Computed values

- iron niobium oxide FeNbO4 (C2/m, #12): r2SCAN+U rms displacement at 298 K (O, a) 0.086 Å, rms displacement at 298 K (O, b) 0.091 Å, rms displacement at 298 K (O, c) 0.083 Å
- hafnium zirconium nitride Hf2ZrN (Cmmm, #65): r2SCAN rms displacement at 298 K (N, a) 0.073 Å, rms displacement at 298 K (N, b) 0.068 Å, rms displacement at 298 K (N, c) 0.066 Å
- kagome-staircase Ni3V2O8: r2SCAN+U rms displacement at 298 K (Ni, a) 0.065 Å, rms displacement at 298 K (Ni, b) 0.070 Å, rms displacement at 298 K (Ni, c) 0.067 Å, rms displacement at 298 K (V, a) 0.063 Å, rms displacement at 298 K (V, b) 0.058 Å, rms displacement at 298 K (V, c) 0.059 Å
- Rb2CuVS4 (Fddd): r2SCAN+rVV10 rms displacement at 298 K (Rb, a) 0.152 Å, rms displacement at 298 K (Rb, b) 0.149 Å, rms displacement at 298 K (Rb, c) 0.147 Å, rms displacement at 298 K (Cu, a) 0.097 Å, rms displacement at 298 K (Cu, b) 0.140 Å, rms displacement at 298 K (Cu, c) 0.153 Å
- ordered Sr0.75Ca0.25S (P4/mmm, #123): r2SCAN+rVV10 rms displacement at 298 K (Sr, c) 0.090 Å, rms displacement at 298 K (Sr, perpendicular to c) 0.087 Å, rms displacement at 298 K (Ca, c) 0.091 Å, rms displacement at 298 K (Ca, perpendicular to c) 0.105 Å, rms displacement at 298 K (S, c) 0.091 Å, rms displacement at 298 K (S, perpendicular to c) 0.092 Å
- scandium vanadium oxide ScVO4 (Cmcm, #63): r2SCAN rms displacement at 298 K (Sc, a) 0.083 Å, rms displacement at 298 K (Sc, b) 0.086 Å, rms displacement at 298 K (Sc, c) 0.069 Å, rms displacement at 298 K (V, a) 0.063 Å, rms displacement at 298 K (V, b) 0.072 Å, rms displacement at 298 K (V, c) 0.076 Å
- Ge2 Mg1 Ni1 O6 (C2/c, #15): r2SCAN+U rms displacement at 298 K (Ge, a) 0.064 Å, rms displacement at 298 K (Ge, b) 0.070 Å, rms displacement at 298 K (Ge, c) 0.069 Å, rms displacement at 298 K (O, a) 0.089 Å, rms displacement at 298 K (O, b) 0.091 Å, rms displacement at 298 K (O, c) 0.084 Å
- La2MgS4 (Pnma): r2SCAN+rVV10 rms displacement at 298 K (S, a) 0.116 Å, rms displacement at 298 K (S, b) 0.117 Å, rms displacement at 298 K (S, c) 0.111 Å